Calculated properties

Nb4Co5Bi5 (I-4) was studied in r²SCAN (remark: without LO-TO splitting), where its top zone-centre optical mode equals 274 cm-1.